First-principles data

compound  space group  theory  remark  cell volume V (8 atoms) [Å³]
orthorhombic VHfN2  Pmmn, No. 59  r2SCAN  not the ground state; doubtful  82.38